Task: estimate the r2SCAN result for plutonium diselenide (PuSe2) (P4/nmm).
Answer: energy above the ground-state hull 13 meV per atom, cohesive energy (E_coh) 4.41 eV/atom, N(E_F) 0.62 per eV per atom, unrenormalized Sommerfeld coefficient γ_0 4.38 mJ/(mol K²), calculated density 9.30 g/cm³ and formation enthalpy with spin-orbit coupling -1.616 eV/atom

Task: estimate the r2SCAN result for Pd₅Zn₂Si (Pbam).
Answer: energy above the ground-state hull 0.0 meV per atom, cohesive energy (E_coh) 4.12 eV/atom, N(E_F) 0.23 per eV per atom, unrenormalized Sommerfeld coefficient γ_0 4.40 mJ/(mol K²) and calculated density 10.18 g/cm³

Task: estimate the r2SCAN+rVV10 result for SnTaS3 (Pnma).
Answer: energy above the ground-state hull 62 meV per atom, cohesive energy (E_coh) 5.08 eV/atom, N(E_F) 0.38 per eV per atom, unrenormalized Sommerfeld coefficient γ_0 4.45 mJ/(mol K²), calculated density 6.09 g/cm³ and formation enthalpy with spin-orbit coupling -0.870 eV/atom

Q: What does r2SCAN give for Sc₂O (I4₁/amd)?
A: The energy above the ground-state hull is 0.0 meV per atom, the cohesive energy (E_coh) is 5.77 eV/atom, the N(E_F) is 0.50 per eV per atom, the unrenormalized Sommerfeld coefficient γ_0 is 3.57 mJ/(mol K²) and the calculated density is 3.78 g/cm³.

Task: estimate the r2SCAN result for Li₄Ba₂GeSi (Pmm2).
Answer: energy above the ground-state hull 0.0 meV per atom, cohesive energy (E_coh) 2.77 eV/atom, N(E_F) 0.08 per eV per atom, unrenormalized Sommerfeld coefficient γ_0 1.52 mJ/(mol K²) and calculated density 3.36 g/cm³

Task: estimate the r2SCAN+rVV10 result for AgGeTeSe (P4mm).
Answer: energy above the ground-state hull 60 meV per atom, cohesive energy (E_coh) 3.21 eV/atom, N(E_F) 0.35 per eV per atom, unrenormalized Sommerfeld coefficient γ_0 3.32 mJ/(mol K²), calculated density 6.64 g/cm³ and formation enthalpy with spin-orbit coupling -0.097 eV/atom

Task: estimate the r2SCAN result for La₂Pd₃CuAl₄ (P4̄m2).
Answer: energy above the ground-state hull 26 meV per atom, cohesive energy (E_coh) 4.61 eV/atom, N(E_F) 0.70 per eV per atom, unrenormalized Sommerfeld coefficient γ_0 16.5 mJ/(mol K²) and calculated density 6.54 g/cm³

Q: What does r2SCAN give for Rh₅Si₂B (Pbam)?
A: The energy above the ground-state hull is 48 meV per atom, the cohesive energy (E_coh) is 5.96 eV/atom, the N(E_F) is 0.38 per eV per atom, the unrenormalized Sommerfeld coefficient γ_0 is 7.20 mJ/(mol K²) and the calculated density is 9.64 g/cm³.